Sc2Rh3Pd3 (space group Pmmm)
functional: r2SCAN
unit-cell volume (8 atoms): 121.8 Å³

VIr3 (space group Pm-3m)
functional: PBE
unit-cell volume (4 atoms): 56.36 Å³

Zr2Se3S (space group P21, no. 4)
functional: GFN1-xTB (tight binding)
unit-cell volume: 268.8 Å³
number of formula units Z: 2

AlGa3As3Sb (space group Cm, no. 8)
functional: GFN1-xTB (tight binding)
unit-cell volume: 392.8 Å³
number of formula units Z: 2
volume per atom: 24.55 Å³

CoV3 (space group Pm-3n, no. 223)
functional: r2SCAN
unit-cell volume (Z = 2): 98.32 Å³

AuCuSb2Se4 (space group I-4)
functional: r2SCAN
unit-cell volume: 457.5 Å³
number of atoms in the cell: 16

PdSrSb (space group P-6m2, no. 187)
functional: r2SCAN
unit-cell volume: 81.28 Å³
number of formula units Z: 1

Al4InPtY (space group P4/mmm, no. 123)
functional: r2SCAN
unit-cell volume (7 atoms): 133.8 Å³

Ba5SnSbI3 (space group Cm)
functional: r2SCAN+rVV10
unit-cell volume: 896.8 Å³
number of formula units Z: 2

UZnCaO5 (space group C2/m, no. 12)
functional: r2SCAN
unit-cell volume: 471.4 Å³
number of formula units Z: 4

SnGe3SSe3 (space group Pm, no. 6)
functional: LDA
unit-cell volume: 176.4 Å³
number of atoms in the cell: 8

PtCuW2 (space group Pmmm, no. 47)
functional: MACE-MPA-0 (machine-learned potential)
unit-cell volume: 59.39 Å³
number of atoms in the cell: 4
volume per atom: 14.85 Å³

ScBrCl (space group P63mc, no. 186)
functional: r2SCAN+rVV10
unit-cell volume (Z = 2): 144.2 Å³

CoMo3Zr2 (space group R-3m, no. 166)
functional: r2SCAN
unit-cell volume (hexagonal axes): 310.0 Å³
number of formula units Z: 3
volume per atom: 17.22 Å³

InB5N6 (space group P3m1, no. 156)
functional: PBE+D3(BJ)
unit-cell volume (Z = 1): 128.4 Å³

AgUCsS3 (space group Cmcm, no. 63)
functional: PET-OMat-S (machine-learned potential)
unit-cell volume (24 atoms): 681.1 Å³